Calculated properties

[PET-MAD, by classical dynamics] B32 CdLi, temperature: 600: average linear CTE (300–600 K, MD with a universal MLIP) = 33.2 ×10⁻⁶ K⁻¹